Calculated properties

- β-FeSi2: PBE magnetic moment 0.00 μB per formula unit
- Co6Al [R-3]: PBEsol (remark: another spin order may be lower) magnetic moment 9.62 μB per formula unit